Q: What does DFT-r2SCAN give for the (100) surface of NbPt3 [Pmmn] (ending in NbPt3 over NbPt3)?
A: The electron work function is 5.05 eV.

Q: What does DFT-PBEsol give for the (100) surface of ScRhAu2 [I-4m2] (8.1 Å film)?
A: The electron work function is 4.26 eV.